First-principles data

* Imma Zn2SnO4(001) [spinel (100)] on Cmce Ba2PdF6(100): r²SCAN+rVV10 with HSE06 band edges VBM of Zn2SnO4 relative to Ba2PdF6 1.95 eV, CBM of Zn2SnO4 relative to Ba2PdF6 0.74 eV